Compound & Symmetry & Case & Theory & Maximum change in position of a host atom [angstrom] \\
\hline
hexagonal Fe6Al2B & P-62m & N_i^{0}, cell size N_atoms = 27 & GGA-PBEsol & 0.167 \\